crystal & space group & theory & remark & configurational energy (Pm ordering taken as zero) [meV per atom] \\
\hline
AlIn3S4 & Cc & r2SCAN meta-GGA & doubtful: it includes the strain energy of another functional's geometry & -8.664 \\